| Formula | Symmetry | Theory | Result |
|---|---|---|---|
| sulfur | Cmcm | HSE06+D3 | unit cell volume 206.2 Å³; number of atoms in the cell 8 |
| Zr2Se | P-3m1 | r²SCAN | volume of the unit cell 65.98 Å³; number of atoms in the cell 3 |
| CSi7 | P3m1 | WC | volume of the conventional unit cell 142.0 Å³; number of formula units Z 1; volume per atom 17.75 Å³ |
| Mo6PtIr | Pm-3 | BEEF-vdW | unit cell volume 125.9 Å³; number of atoms in the cell 8 |
| NiAs-type titanium monosulfide | - | GGA-PBE | unit cell volume 59.52 Å³; number of formula units Z 2 |
| HfTeS | P3m1 | rev-vdW-DF2 | conventional cell volume 78.15 Å³; number of atoms in the cell 3 |
| ScAu4 | I4/m | GGA-PBEsol | unit cell volume 172.1 Å³; number of formula units Z 2 |
| Ba2LuVO6 | Fm-3m | r²SCAN+rVV10 | cell volume (Z = 4) 542.4 Å³ |
| HfZr3O8 | P2 | MACE-MPA-0 (machine-learned potential) | unit-cell volume (12 atoms) 154.3 Å³ |
| TbNiSb2 | P4/nmm | r²SCAN | unit-cell volume 178.0 Å³; number of atoms in the cell 8; volume per atom 22.25 Å³ |
| LiAlTi2O6 | P4/mmm | LDA | unit cell volume 105.9 Å³; number of atoms in the cell 10; volume per atom 10.59 Å³ |
| Sr2ZrPdO6 | Fm-3m | r²SCAN | unit cell volume 520.5 Å³; number of atoms in the cell 40 |
| SrMnP | P4/nmm | r²SCAN+rVV10 | unit cell volume 145.9 Å³; number of atoms in the cell 6 |
| FeWS2Se2 | C2/m | r²SCAN+rVV10 | unit cell volume (Z = 2) 233.2 Å³ |
| W2SSe3 | P-3m1 | GFN1-xTB (tight binding) | cell volume V 220.5 Å³; number of formula units Z 2; volume per atom 18.38 Å³ |
| ErCo3Ga2 | P6/mmm | r²SCAN | volume of the conventional unit cell (18 atoms) 261.9 Å³ |
| TlLuF6 | R-3 | r²SCAN | cell volume V (hexagonal axes) 407.8 Å³; number of atoms in the cell 24 |
| MnFePd3Ni3 | P-4m2 | GGA-PBE | unit cell volume 105.1 Å³; number of formula units Z 1; volume per atom 13.14 Å³ |
| trititanium aluminide | Fmmm | r²SCAN | volume of the unit cell 266.2 Å³; number of formula units Z 4 |
| InAl2N3 | P3m1 | PET-OMat-S (machine-learned potential) | unit cell volume (Z = 1) 74.09 Å³ |
| Zn6Bi3As | R-3m | GGA-PBEsol | volume of the conventional unit cell (hexagonal axes) 737.6 Å³; number of atoms in the cell 30 |
| NbSi2 | Cmcm | PET-OMat-S (machine-learned potential) | unit cell volume (12 atoms) 181.3 Å³ |
| PbCdSe2 | P4/nmm | GGA-PBEsol | unit cell volume (Z = 2) 204.3 Å³ |
| CSe | Pnma | HSE06+D3 | unit cell volume 263.2 Å³; number of formula units Z 4 |
| Sc3AlInN5 | Cmcm | GGA-PBE | unit cell volume (40 atoms) 452.7 Å³ |
| Ni3Al6Si | Fmm2 | r²SCAN | unit cell volume 1124 Å³; number of formula units Z 8; volume per atom 14.05 Å³ |
| MgIn3 | Pm-3m | GGA-PBEsol | unit cell volume 95.55 Å³; number of formula units Z 1 |
| AlCu7 | P2/m | SevenNet-0 (machine-learned potential) | unit-cell volume (8 atoms) 96.83 Å³; volume per atom 12.10 Å³ |
| CsAcSeS | P2/m | r²SCAN | volume of the conventional unit cell 297.9 Å³; number of atoms in the cell 8; volume per atom 37.24 Å³ |
| CeCuAl | P-62m | PET-OMat-S (machine-learned potential) | volume of the unit cell (9 atoms) 178.9 Å³ |
| ZrSn2Te6 | R-3 | SCAN+rVV10 | volume of the unit cell (hexagonal axes) 854.2 Å³; number of formula units Z 3; volume per atom 31.64 Å³ |
| AgLaO3 | Pbcm | GGA-PBE | unit cell volume 306.8 Å³; number of formula units Z 4; volume per atom 15.34 Å³ |